First-principles data

Q: What does r2SCAN meta-GGA give for Ba2BiO4 (space group C2)?
A: The nearest neighbours (Bi–O) is 2.11 Å and the nearest neighbours (Ba–O) is 2.50 Å.

Q: What does r²SCAN+rVV10 give for C14H11Br2Cu2N5 (space group P-1)?
A: The nearest neighbours (N–H) is 1.01 Å, the nearest neighbours (C–H) is 1.08 Å, the nearest neighbours (C–N) is 1.34 Å, the nearest neighbours (C–C) is 1.38 Å, the nearest neighbours (Cu–N) is 1.98 Å and the nearest neighbours (Cu–Br) is 2.43 Å.

Task: estimate the r2SCAN meta-GGA result for Ir4MgLa2P3 (space group P-4m2).
Answer: nearest neighbours (Ir–P) 2.31 Å, nearest neighbours (Mg–Ir) 2.61 Å and nearest neighbours (La–Ir) 3.06 Å

Q: What does r2SCAN meta-GGA give for Ti3FeRh2Al3 (space group P-62m)?
A: The nearest neighbours (Ti–Fe) is 2.41 Å, the nearest neighbours (Ti–Rh) is 2.66 Å and the nearest neighbours (Rh–Al) is 2.67 Å.